Calculated properties

## Sn3RhCo3Ge3Te6 [R3]
r2SCAN meta-GGA results
net moment: 0.00 μB/formula unit

## thortveitite-type Sc2Ge2O7 [C2/m]
r2SCAN+rVV10 results
net moment: 0.00 μB/formula unit

## MgNiRhIn intermetallic [F-43m]
r2SCAN meta-GGA results
net moment: 0.26 μB/formula unit

## Hg9Y2Ge4F24 [P-1]
r2SCAN+D4 results
net moment: 0.00 μB/formula unit

## KLiF2 (potassium lithium fluoride) [Cmce]
r2SCAN+rVV10 results
net moment: 0.00 μB/formula unit

## defect chalcopyrite In2HgSe4
HSE06+D3 results
net moment: 0.00 μB/formula unit

## Tm2Ag5In [R-3m]
GGA-PBE results
remark: 4f moments left out
net moment: 0.00 μB/formula unit

## MnPdP [P-62m]
HSE06 hybrid DFT results
remark: not the ground state
net moment: 4.07 μB/formula unit

## MnGe2SSe2 [Imm2]
SOGGA11 results
remark: another spin order may be lower
net moment: 4.98 μB/formula unit

## La2SiO5 [P2_1/c]
PBE0 results
net moment: 0.00 μB/formula unit

## LiMgIrAl intermetallic [F-43m]
r2SCAN meta-GGA results
net moment: 0.00 μB/formula unit

## RbCrCl3 [I4/mcm]
r2SCAN+U results
net moment: 4.0 μB/formula unit

## Sc2V2O7 (scandium vanadium oxide) [C2/m]
HISS results
net moment: 2.00 μB/formula unit

## MnCoPtNi intermetallic [P4mm]
GGA-PBE results
remark: another spin order may be lower
net moment: 6.22 μB/formula unit

## MnNiTi2O6 (manganese nickel titanium oxide) [R3]
HSEsol results
remark: other calculations of this phase find no net moment
net moment: 3.0 μB/formula unit

## KPt2O4 (potassium platinum oxide) [I4_1/a]
r2SCAN meta-GGA results
remark: the magnetic order is undecided
net moment: 0.39 μB/formula unit

## Ti2Cr2CuTe8 (titanium chromium copper telluride) [Imm2]
AM05 results
remark: another spin order may be lower
net moment: 5.79 μB/formula unit

## NaTaO3 (sodium tantalum oxide) [R-3c]
r2SCANh results
net moment: 0.00 μB/formula unit

## WGd3O6Cl3 [P6_3/m]
r2SCAN meta-GGA results
remark: the magnetic order is undecided
net moment: 21.00 μB/formula unit

## PtSi3 (platinum silicide) [P4/mbm]
r2SCAN meta-GGA results
net moment: 0.00 μB/formula unit

## GeNb2Se4 [P21/c]
r2SCAN+rVV10 results
net moment: 0.00 μB/formula unit

## MnNi3Ge2 (manganese nickel germanide) [P2_1/m]
r2SCAN meta-GGA results
net moment: 0.00 μB/formula unit

## Cd2CN2F2 [P2/m]
r2SCAN meta-GGA results
net moment: 0.00 μB/formula unit

## AlGaAg2Se2S2 [C2]
HSE06 hybrid DFT results
net moment: 0.00 μB/formula unit

## Na7Co2O6 [C2/c]
r2SCAN+rVV10 results
remark: in its own antiferromagnetic order
net moment: 0.00 μB/formula unit

## Cu2GaFeO4 (copper gallium iron oxide) [P-6m2]
GGA-PBEsol results
remark: another spin order may be lower
net moment: 1.00 μB/formula unit

## Ba2CaMg3P4 [P-4m2]
HSEsol results
net moment: 0.00 μB/formula unit

## TiAl3-type Ni3Ta
r2SCAN meta-GGA results
net moment: 0.00 μB/formula unit

## TiAl2I6Br2 [C2/m]
r2SCAN+U+rVV10 results
net moment: 0.00 μB/formula unit

## LiAu [P4/mmm]
GGA-PBEsol results
net moment: 0.00 μB/formula unit

## Mg2MnI6 [C2/m]
PBEsol+SOC results
remark: another spin order may be lower
net moment: 4.99 μB/formula unit

## Cu7Fe intermetallic [I4/mmm]
r2SCAN meta-GGA results
net moment: 0.00 μB/formula unit